Simulation summary

r2SCAN+rVV10 gives Cs12 Ga1 Ge4 Nb1 S18 (Cm) a ρ_calc of 3.59 g/cm3, an E_hull (compound itself excluded from the hull) of 41 meV per atom and a cohesion energy of 3.74 eV atom⁻¹.
r2SCAN gives the magnesium indium chromium sulfide Mg₂InCr₃S₈ (R-3m) a theoretical energy gap of 1.88 eV.
r2SCAN predicts that the (210) surface of cubic BaSnO₃ (Pm-3m) has a surface energy σ of 1.41 J m-2.
r2SCAN+rVV10 predicts that an Ag (111)/Pd₄S (110) stack, lattice match 3 has a work of separation W_sep of 2.73 J m-2, a shortest interatomic distance across the interface of 2.61 angstrom and a Φ(film) − Φ(substrate) of -0.171 eV.
r2SCAN gives Cs1 Ga1 O4 Si1 (P6₃) an electric field gradient Vzz at Cs of -0.086 ×10²¹ V/m², a ηQ(Cs) of 0.00, a modulus of the cesium nuclear quadrupole coupling e²Qq/h of 0.0072 MHz, a max. NQR freq. (Cs) of 0.0015 MHz, an electric field gradient Vzz at Ga of 1.59 ×10²¹ V/m² and a ηQ(Ga) of 0.00.
r2SCAN+U predicts that F2 O1 V1 (P1) has an electron effective mass me* at 28° to [1−1−1] of 3.7 mₑ, an electron effective mass me* at 25° to [11−1] of 8.4 mₑ and an electron effective mass at 29° from the normal to the bc plane of 37 mₑ.
HSE06+SOC gives the zinc gallium tin antimonide ZnGaSnSb₃ (Imm2) an electron effective mass along the lightest direction of 0.038 mₑ, a largest principal electron effective mass of 0.064 mₑ, a m*_DOS (electrons) of 0.036 mₑ, an effective density of states in the conduction band at 300 K of 1.7e+17 per cm³, an effective mass of holes of 0.17 mₑ and a mh* in the lightest direction of 0.10 mₑ.
optB88-vdW predicts that S1 Se1 Sn1 (P6₃mc) has a lowest ω_opt(Γ) (< 0 if imaginary) of 27.96 cm⁻¹.